* Mo3Nb (space group #71): PET-OMAD-S (machine-learned potential) unit-cell volume (8 atoms) 126.3 Å³, volume per atom 15.78 Å³
* TiFe2Cd (space group P4/mmm): SevenNet-0 (machine-learned potential) (remark: doubtful: it relaxed to a cell whose proportions differ from the given one's by over 8%) unit-cell volume (4 atoms) 58.53 Å³
* GaZn3Ni4 (space group #123): DFT (r2SCAN) unit-cell volume 93.20 Å³, number of atoms in the cell 8, volume per atom 11.65 Å³
* frohbergite (FeTe2): SevenNet-l3i5 (machine-learned potential) unit-cell volume (Z = 2) 127.9 Å³, volume per atom 21.32 Å³
* Sr2Cu2CoO2S2 (space group I4/mmm): DFT (r2SCAN) (remark: doubtful: the run may have ended in a false, metastable or unconverged electronic or spin state) unit-cell volume 281.4 Å³, number of formula units Z 2
* Y2PtIn8 (space group P4/mmm): DFT (r2SCAN) unit-cell volume (Z = 1) 261.7 Å³
* Pt2IrNb3 (space group #123): PET-OMat-S (machine-learned potential) unit-cell volume (Z = 1) 98.42 Å³, volume per atom 16.40 Å³
* Li5Sr (space group P6/mmm): DFT (r2SCAN) unit-cell volume (Z = 1) 164.8 Å³
* Pt5PdGe3 (space group #38): hybrid DFT (HSE06) unit-cell volume (Z = 2) 274.5 Å³
* SnGeTi2O8 (space group Pmmm): rigid-ion Morse (force field) unit-cell volume (12 atoms) 126.7 Å³, volume per atom 10.56 Å³
* NbTaHf2C4 (space group #12): DFT (r2SCAN) unit-cell volume 376.6 Å³, number of atoms in the cell 32
* Nb2CuSe4 (space group #156): r²SCAN+rVV10 unit-cell volume (Z = 1) 142.0 Å³